First-principles data

Q: What does WC give for ordered BeSe0.5S0.5 in Cmmm, orthorhombic?
A: The bulk modulus is 80 GPa.

Q: What does r²SCAN+U give for α-cobalt(II) pyrophosphate?
A: The largest atomic moment is 2.65 μB, the magnetisation is 0.00 T and the lead of parallel spins over the best other order is -3 meV per magnetic atom.

Q: What does r²SCAN shifted to the HSE06 gap give for AcCeBaN3 in P21/m, monoclinic?
A: The refractive index at long wavelengths is 2.76, the electronic permittivity is 7.63, the refractive index at 589 nm is 3.26, the birefringence at long wavelengths is 0.112, the birefringence at 589 nm is 0.159 and the onset of direct absorption at 1 per μm is 2.20 eV.

Q: What does HSE06 + spin-orbit coupling give for Ag2GeS3 in Cmc21?
A: The undoped conductivity over relaxation time (900 K) is 0.00026 ×10¹⁸ per Ω m s.

Q: What does vdW-DF2 give for Sc4PtNi2Ga in R-3m?
A: The density of states within about 0.2 eV of the Fermi level is 0.704 states/eV per atom.

Q: What does GGA-PBEsol give for Mg3Hg2S4Se in R3m, rhombohedral?
A: The lowest optical phonon at the zone centre (negative if imaginary) is 21.52 cm⁻¹.

Task: estimate the r²SCAN+U+rVV10 result for Mn2CeI8 in C2/m, monoclinic.
Answer: Curie Weiss temperature -116 K

Task: estimate the r²SCAN+rVV10 result for Ga4Ru3Ni in Pmmm, orthorhombic.
Answer: density 10.21 g/cm³, energy above competing phases 3 meV/atom, cohesive energy 5.04 eV/atom and states at Fermi level 0.34 per eV per atom

Q: What does rVV10 give for Ti3Te5Se in R3, rhombohedral?
A: The volume is 27.2 Å³/atom.

Task: estimate the HSE06 result for RbAcSe2 in P63/mmc (on the lattice of RbAcTe2).
Answer: lowest optical phonon at the zone centre (negative if imaginary) 11.25 cm⁻¹

Task: estimate the HSE06 result for AuLuO2 in R-3m, rhombohedral.
Answer: energy of formation -2.28 eV/atom

Q: What does r²SCAN give for potassium pyrovanadate in C2/m, monoclinic (remark: has imaginary modes; without LO-TO splitting)?
A: The top optical phonon is 916 cm-1.